Calculated properties

HSE predicts that LiAgHgSiSe4 in Pc (remark: doubtful: it includes the strain energy of another functional's geometry) has an energy of mixing from Li2HgSiSe4 and Ag2HgSiSe4 in the Pmn21 structure of -2.142 meV/atom.